Calculated properties

Formula  Symmetry  System  Method  LDA decomposition energy (compound minus competing-phase mixture) [meV/atom]
Zn$_{12}$Sr  Fm$\bar{3}$c, no. 226  compare: mixture  LDA against the same mixture relaxed again  3